According to HSEsol, LaPdZn (Pnma) has a density of states N(E) averaged over approximately E_F ± 0.4 eV of 0.508 states/eV per atom.
At the WC level, Ag3AuPd4V4 (C2) shows a density of states N(E) averaged over approximately E_F ± 0.4 eV of 0.849 states/eV per atom.
At the GFN1-xTB (tight binding) level, gallium replacing silicon (GaSi) (next to 4 C) in CSi2 (I-4m2) (1 in 20) shows a density of states N(E) averaged over approximately E_F ± 0.4 eV of 0.167 states/eV per atom.
At the SCAN+rVV10 level, MgRuAgIn (P-42m) shows a density of states N(E) averaged over approximately E_F ± 0.4 eV of 0.384 states/eV per atom.
At the r²SCAN-L level, CaCuIn (P31m) shows a density of states N(E) averaged over approximately E_F ± 0.4 eV of 0.568 states/eV per atom.
According to HISS, CoFeHf2Ni2Zr2 (Amm2) (2 + 2 superlattice) has a density of states N(E) averaged over approximately E_F ± 0.4 eV of 0.558 states/eV per atom.
At the r2SCAN meta-GGA level, AgCuGa4 (P4/mmm) shows a density of states N(E) averaged over approximately E_F ± 0.4 eV of 0.285 states/eV per atom.
According to HSE12s, a neutral tin monovacancy (VSn) (site 1 of 3) in CGe4Sn3 (P3m1) (32-atom cell) has a density of states N(E) averaged over approximately E_F ± 0.4 eV of 0.164 states/eV per atom.
At the OFR2 level, Cr3C2 (Pnma) shows a density of states N(E) averaged over approximately E_F ± 0.4 eV of 0.691 states/eV per atom.
At the r²SCAN+SOC level, silicon replacing arsenic (SiAs) in As2In4NP (P-42m) (1 in 8) shows a density of states N(E) averaged over approximately E_F ± 0.4 eV of 0.188 states/eV per atom.
At the DFT-LDA level, r-Al2Ti shows a density of states N(E) averaged over approximately E_F ± 0.4 eV of 0.462 states/eV per atom.
At the TM level, PtMn (P4/mmm) (+2.25% biaxial strain in the (110) plane) shows a density of states N(E) averaged over approximately E_F ± 0.4 eV of 0.474 states/eV per atom and a maximum spin magnetic moment on a single atom of 3.792 Bohr magnetons. As measured, unstrained PtMn (P4/mmm) has an ordered moment of 4.3 μB (for Mn, neutron diffraction).
According to DFT (PBEsol), a neutral La vacancy in La4Rh3 (I-43d) (28-atom cell) has a density of states N(E) averaged over approximately E_F ± 0.4 eV of 0.686 states/eV per atom.
At the optPBE-vdW level, Au3CoIn3Sn (Pmm2) (spins alternating (010) planes) shows a density of states N(E) averaged over approximately E_F ± 0.4 eV of 0.560 states/eV per atom and a maximum spin magnetic moment on a single atom of 0.581 Bohr magnetons.
At the LAK level, MoIrSi (Pnma) shows a density of states N(E) averaged over approximately E_F ± 0.4 eV of 0.666 states/eV per atom.
According to DFT-LDA, molybdenum replacing tantalum (MoTa) (site 1 of 2) in N8Nb5Ta3 (P-6m2) (16.7% Mo) has a density of states N(E) averaged over approximately E_F ± 0.4 eV of 0.237 states/eV per atom.
According to MS-B86bl, a neutral Si vacancy (next to 8 Mo and 2 Si) in TaVMo8Si6 (C2) (32-atom cell) has a density of states N(E) averaged over approximately E_F ± 0.4 eV of 0.647 states/eV per atom.
According to r2SCAN meta-GGA, HfS2Se2Te2Zr2 (Cm) has a density of states N(E) averaged over approximately E_F ± 0.4 eV of 0.175 states/eV per atom.
According to DFT (PBEsol), a neutral rhodium monovacancy (VRh) (site 3 of 3) in IrMo2Rh5 (Amm2) (32-atom cell) has a density of states N(E) averaged over approximately E_F ± 0.4 eV of 0.767 states/eV per atom.
At the r²SCAN+rVV10 level, CrMoV10 (C2/m) shows a density of states N(E) averaged over approximately E_F ± 0.4 eV of 1.329 states/eV per atom and a mixing enthalpy with respect to Cmmm V5Cr and Cmmm V5Mo of 5.801 meV/atom.
According to HSE12s, zinc replacing aluminum (ZnAl) (next to 8 Al and 4 Rh) in Al5Rh2 (P6_3/mmc) (1 in 20) has a density of states N(E) averaged over approximately E_F ± 0.4 eV of 0.191 states/eV per atom.
At the r²SCAN+rVV10 level, zinc replacing iron (ZnFe) in FeHf2Ir (P4/mmm) (1 in 8) shows a density of states N(E) averaged over approximately E_F ± 0.4 eV of 0.554 states/eV per atom, a near-E_F spin polarization of 20.55 %, a total magnetic moment per cell of 6.572 Bohr magnetons and a maximum spin magnetic moment on a single atom of 1.758 Bohr magnetons.
According to r²SCAN+rVV10, palladium replacing cobalt (PdCo) (site 4 of 4) in Co8Ge5Si3 (R3) (1 in 16) has a density of states N(E) averaged over approximately E_F ± 0.4 eV of 0.353 states/eV per atom.
At the SCAN level, NbP2Si2Ta (P4mm) shows a density of states N(E) averaged over approximately E_F ± 0.4 eV of 0.210 states/eV per atom.